Q: What does r²SCAN give for the 119Sn Mössbauer parameters of tetragonal Sr2MgPd4Sn3 [P-4m2]?
A: The mean isomer shift against CaSnO3 or SnO2 is 1.79 mm/s.

Task: estimate the r²SCAN result for the 119Sn Mössbauer spectrum of Ti3Sn7O20 [Cmmm].
Answer: mean isomer shift against CaSnO3 or SnO2 0.06 mm/s